Simulation summary

According to HSE06, epsilon-nickel nitride has a volume of the conventional unit cell of 76.52 Å³ and a number of formula units Z of 2.
At the PET-OMat-S (machine-learned potential) level, S1 Se3 Zn4 (space group No. 121) shows a volume of the conventional unit cell of 363.6 Å³ and a number of formula units Z of 2.